1. tetragonal Sr2RuPt3Si4 (strontium ruthenium platinum silicide) (P-4m2): DFT-PBEsol unit-cell volume (10 atoms) 177.0 Å³
2. RbLiZrF6 (P312): MS-PBEl unit cell volume 166.0 Å³, number of atoms in the cell 9, volume per atom 18.44 Å³
3. Ti6In2O (Fm-3m): PET-OMAD-S (machine-learned potential) conventional cell volume (Z = 4) 561.8 Å³
4. monoclinic ordered Ge0.75Sn0.25O2 (P2/m): SevenNet-0 (machine-learned potential) volume of the conventional unit cell 125.2 Å³, number of atoms in the cell 12, volume per atom 10.43 Å³
5. orthorhombic LiBaCuS2 (lithium barium copper sulfide) (Fddd): DFT (r2SCAN) unit cell volume 1566 Å³, number of atoms in the cell 80
6. trigonal Hg3Be5S7Se (P3m1): DFT (r2SCAN) unit-cell volume 298.4 Å³, number of atoms in the cell 16
7. orthorhombic dicalcium cuprate (Immm): rev-vdW-DF2 volume of the unit cell (12 atoms) 149.3 Å³, volume per atom 12.44 Å³
8. orthorhombic CsSmMnSe4 (cesium samarium manganese selenide) (P212121): DFT-PBE unit cell volume (28 atoms) 873.0 Å³
9. trigonal CuZnO2 (copper zinc oxide) (P3m1): DFT-PBEsol unit cell volume (Z = 1) 46.11 Å³, volume per atom 11.53 Å³
10. rhombohedral Ba4P (barium phosphide) (R-3m): DFT (r2SCAN) volume of the unit cell (hexagonal axes) 873.6 Å³, number of atoms in the cell 15, volume per atom 58.24 Å³
11. tetragonal Mg5ZnSe (magnesium zinc selenide) (P4/mmm): SevenNet-l3i5 (machine-learned potential) unit cell volume (7 atoms) 149.7 Å³, volume per atom 21.39 Å³
12. U(PO4)Cl (Cmcm): r2SCAN+U unit cell volume (28 atoms) 435.7 Å³, volume per atom 15.56 Å³
13. VPdAu6 (C2/m): DFT (r2SCAN) unit cell volume (16 atoms) 271.3 Å³
14. monoclinic HfSnO4 (hafnium tin oxide) (P21/c): PW91 unit cell volume (12 atoms) 154.8 Å³
15. tetragonal intermetallic CoAl3 (P42/mnm): SevenNet-l3i5 (machine-learned potential) volume of the unit cell (16 atoms) 244.5 Å³
16. triclinic SrY2Si3O10 (P-1): DFT (r2SCAN) cell volume 411.8 Å³, number of formula units Z 2
17. orthorhombic Fr2Mg3S4 (francium magnesium sulfide) (Ibam): r2SCAN+rVV10 unit cell volume (36 atoms) 1021 Å³
18. orthorhombic Ra2PdO3 (radium palladium oxide) (Immm): hybrid DFT (HSE06) unit cell volume 224.1 Å³, number of atoms in the cell 12
19. almandine (Fe3Al2Si3O12): optB88-vdW cell volume 1560 Å³, number of atoms in the cell 160
20. Cu3TiS4 (P-43m): DFT-PBEsol unit cell volume 155.1 Å³, number of atoms in the cell 8
21. AlB2-type zirconium diboride: r2SCAN+rVV10 cell volume 30.72 Å³, number of formula units Z 1
22. triclinic Cs2CrP2 (cesium chromium phosphide) (P-1): r2SCAN+rVV10 cell volume (Z = 2) 319.4 Å³
23. MnZn8 (I4/mmm): DFT (r2SCAN) cell volume V 253.1 Å³, number of formula units Z 2
24. trirutile cobalt antimonate: optB86b-vdW unit cell volume 207.4 Å³, number of atoms in the cell 18, volume per atom 11.52 Å³